tetragonal Nb4RuLaBa2O15 (space group P4/mbm, no. 127) / r2SCAN / net moment: 0.00 μB/formula unit
double perovskite YBa2SbO6 (space group Fm-3m, no. 225) / r2SCAN / net moment: 0.00 μB/formula unit
cubic Ru2FeTa (space group Fm-3m, no. 225) / r2SCAN / net moment: 4.8 μB/formula unit
cubic SnIrSb (space group F-43m, no. 216) / r2SCAN / net moment: 0.00 μB/formula unit
monoclinic NaH3Se2 (space group P21, no. 4) / rev-vdW-DF2 / net moment: 0.00 μB/formula unit
orthorhombic Rh4YLiB4 (space group F222, no. 22) / r2SCAN / net moment: 0.00 μB/formula unit
orthorhombic SnPbCo2W2Ta2 (space group Pmm2, no. 25) / r2SCAN (remark: the magnetic order is undecided) / net moment: 0.00 μB/formula unit
hexagonal iron monosulfide (space group P-6m2, no. 187) / MS-PBEl (remark: not the ground state) / net moment: 3.75 μB/formula unit
ScGaO3 (space group R-3) / PBEsol / net moment: 0.00 μB/formula unit
Ca2Ti5O12 (space group C2/m) / r2SCAN / net moment: 0.00 μB/formula unit
monoclinic lithium nickel dioxide (space group C2/c, no. 15) / MS-PBEl (remark: other calculations of this phase find no net moment) / net moment: 1.0 μB/formula unit
tetragonal MnBeTe2 (space group I-42d, no. 122) / HSE06 (remark: not the ground state) / net moment: 5.0 μB/formula unit
orthorhombic Si3C3H4 (space group Imm2, no. 44) / r2SCAN / net moment: 0.00 μB/formula unit
monoclinic Ti2Hf2C3 (space group C2/m, no. 12) / r²SCAN+rVV10 / net moment: 0.00 μB/formula unit
BaMg9In3 (space group C2/m) / r2SCAN / net moment: 0.00 μB/formula unit
orthorhombic NaSr2AlC4N8 (space group Pban, no. 50) / HSEsol / net moment: 0.00 μB/formula unit
tetragonal Rb2CF6 (space group P-4, no. 81) / r2SCAN / net moment: 0.00 μB/formula unit
rhombohedral V7CrSi3BO16 (space group R3m, no. 160) / r2SCAN / net moment: 0.00 μB/formula unit
monoclinic BiSiS3 (space group Pc, no. 7) / r²SCAN+rVV10 / net moment: 0.00 μB/formula unit
La2Ni2O5 (space group C2/c) / HISS (remark: other calculations of this phase find no net moment) / net moment: 2.00 μB/formula unit
orthorhombic Zr2Se3 (space group Fddd, no. 70) / r²SCAN+rVV10 / net moment: 0.00 μB/formula unit
Gd4RhCd (space group F-43m) / r2SCAN / net moment: 3.70 μB/formula unit
orthorhombic FeLa2S4 (space group Pnma, no. 62) / r²SCAN+rVV10 / net moment: 0.00 μB/formula unit
Mn3Pt5 (space group P4/mmm) / PBEsol+SOC (remark: not the ground state) / net moment: 12.51 μB/formula unit